DFT results

SrFeTeO6 (P-31c) by r2SCAN+U → modulus of elasticity in shear 44.8 GPa, tensile modulus 117 GPa, transverse contraction ratio 0.30, D_calc 4.92 g/cm^3, inverse volume compressibility 92.5 GPa, universal anisotropy index A^U 1.1
La2GaAlO6 (C2/m) by r2SCAN → Vzz(La) -6.61 ×10²¹ V/m², EFG asymmetry (La) 0.69, modulus of the lanthanum nuclear quadrupole coupling e²Qq/h 32.9 MHz, highest La NQR frequency 6.70 MHz, Vzz(Ga) -0.32 ×10²¹ V/m², EFG asymmetry (Ga) 0.80
SrB12H12 (P31c) by r2SCAN → no 1.713, nc 1.723
Sc3PdAl3Si2 (P-62m), (10-10) surface, 22.8 Å film by PBEsol → E_vac − EF 3.35 eV
EuHCl (P4/nmm) by HSE06 → maximum site-projected spin moment 6.712 Bohr magnetons
SrNiCuSi (P-6m2) by r2SCAN → resistivity × MFP, worst axis 82.3 ×10⁻¹⁶ Ω m²
CaMg12Zn5 (Immm) by r2SCAN → imaginary part of the interband dielectric function at 3 eV 5.2, imaginary part of the interband dielectric function at 5 eV 1.5
SeO2 (P4_12_12) by r2SCAN → convex hull distance ΔE_hull 57 meV per atom, E_coh per atom 3.38 eV/atom, D_calc 4.18 g/cm^3; vs lab value: SeO2 (selenolite, tetragonal, P42/mbc): density 4.161 g/cm³ (299 K, X-ray diffraction)
Y3GaC (Imma) by r2SCAN → L* 72, a* (CIELAB colour) 6, b* -5, CIELAB chroma C* 8
BaSr3 (Pm-3m) by PBEsol → atomic volume 54.1 Å³/atom
Te4As3PI4 (P3m1) by PET-OMat-S+D3(BJ) (machine-learned potential) → elastic tensor component C44 6.92 GPa, highest zone-center phonon frequency of the computed cell 262.4 cm^-1, ΔH_mix relative to TeAsI (P3m1) and TePI (P3m1) -0.475 meV per atom, polycrystalline Poisson's ratio ν (Hill average) 0.252
HfV2Fe9 (R-3m) by r2SCAN → density of states at the Fermi level with spin-orbit coupling 0.49 per eV per atom, SOC-corrected cohesive energy 4.75 eV/atom